Simulation summary

AlF₃ (#227)
functional: r²SCAN
remark: with most of the surface rearranged
mean surface energy of the equilibrium morphology: 0.89 J m⁻²
degree of flatness of the equilibrium particle shape: 1
elongation of the equilibrium crystal shape: 1
degree of sphericity of the equilibrium crystal habit: 0.98
5 nm particle formation energy: -3.755 eV per atom

Ca₃C₁₈F₂ (#189)
functional: r2SCAN+rVV10
mean surface energy of the equilibrium morphology: 0.70 J m⁻²
degree of flatness of the equilibrium particle shape: 5
elongation of the equilibrium crystal shape: 1
5 nm particle formation energy: -0.461 eV per atom

Ti29N30 (P3m1), face: (0 1 15)
functional: r²SCAN
mean surface energy of the equilibrium morphology: 0.74 J m⁻²
Wulff area fraction of the main facet family: 75 %
degree of flatness of the equilibrium particle shape: 6.41
elongation of the equilibrium crystal shape: 1
degree of sphericity of the equilibrium crystal habit: 0.53
5 nm particle formation energy: -1.785 eV per atom